Computed values

KMg4Mn6O15 in Im-3m by r²SCAN+U -> shear elastic modulus 80.5 GPa, Young's modulus E 199 GPa, Poisson's ratio 0.24, density 4.14 g/cm³, bulk modulus (K) 126 GPa, universal anisotropy index A^U 0.06